Simulation summary

LaCuN (space group P42/mmc) was studied in MACE-MPA-0 (machine-learned potential), where its G_VRH equals 38.23 GPa, its VRH Young's modulus equals 100.0 GPa, its elastic stiffness constant C11 equals 177.4 GPa, its elastic stiffness constant C12 equals 54.37 GPa, its elastic stiffness constant C13 equals 55.29 GPa and its elastic stiffness constant C33 equals 113.6 GPa.